First-principles data

Within HSE06 + SOC, Si0.125Ge0.875/In0.375Al0.5Ga0.125As0.25P0.75 on Ge(110) is found to have a band offset VBM(Si0.125Ge0.875) − VBM(In0.375Al0.5Ga0.125As0.25P0.75) of 1.09 eV, a calculated Eg(Si0.125Ge0.875) of 0.767 eV and a calculated Eg(In0.375Al0.5Ga0.125As0.25P0.75) of 2.06 eV.
Within r2SCAN + SOC, holes in α-AlHO2 is found to have a maximum S²σ/τ at 300 K of 9.1 ×10¹⁰ W/(m K² s), a maximum S²σ/τ at 600 K of 25 ×10¹⁰ W/(m K² s) and a maximum S²σ/τ at 900 K of 40 ×10¹⁰ W/(m K² s).
ClITl2 (space group I-4m2, #119) was studied in r2SCAN+rVV10, where its ρ equals 6.96 g/cm3, its energy relative to competing phases equals 35 meV per atom and its E_coh equals 2.78 eV/atom.
Within DFT (r2SCAN), CdP2 (space group I4_122, #98) (at a temperature of 600 K) is found to have a lattice component of thermal conductivity (κl) of 2.4 W/mK, an isotopically pure κph of 2.4 W/mK, a phonon thermal conductivity κph in grains of size 100 nm of 1.6 W/mK, a lattice contribution to the thermal diffusivity of 1.4 mm²/s, a CV of 1.79 MJ/(m³ K) and a Cv-weighted anharmonic phonon linewidth as % of frequency of 3.5.